DFT-r2SCAN gives rhombohedral CaGa3N3 in R3m a net magnetic moment of 0.00 μB per formula unit.